First-principles data

PbCaHf₂O₆ in P4/mmm
functional: r²SCAN
remark: doubtful
conventional cell volume (Z = 1): 138.4 Å³

Hf₂ZnGe in P2₁/m
functional: r²SCAN
unit cell volume: 144.9 Å³
number of atoms in the cell: 8

In₈Te₂Se₃S₃ in Cm
functional: r²SCAN+D3(BJ)
unit cell volume: 961.8 Å³
number of formula units Z: 2

Pa₃Ni₄Si₄ in Immm
functional: r²SCAN
volume of the unit cell (Z = 2): 358.8 Å³
volume per atom: 16.31 Å³

Ag₃B in P6₃22
functional: OFR2
unit cell volume (Z = 2): 121.5 Å³

Li₂PdF₆ in Pnnm
functional: r²SCAN+rVV10
cell volume V (18 atoms): 187.9 Å³

CsCl-type HfRu
functional: WC
volume of the conventional unit cell (Z = 1): 33.29 Å³

Fe6PdPt in P4/mmm
functional: PBEsol
cell volume: 99.06 Å³
number of atoms in the cell: 8

cobalt monosilicide (CoSi) in Fm-3m
functional: GFN1-xTB (tight binding)
unit-cell volume: 104.4 Å³
number of formula units Z: 4
volume per atom: 13.04 Å³

CeTiS₂ in R-3m
functional: MACE-MPA-0 (machine-learned potential)
unit cell volume (hexagonal axes): 224.1 Å³
number of atoms in the cell: 12
volume per atom: 18.68 Å³

magnesium telluride (MgTe) in R-3m
functional: r²SCAN+D3(BJ)
unit cell volume (hexagonal axes): 393.6 Å³
number of formula units Z: 6
volume per atom: 32.80 Å³

ZrPtCuAl in F-43m
functional: PET-OMAD-S (machine-learned potential)
unit-cell volume (16 atoms): 250.9 Å³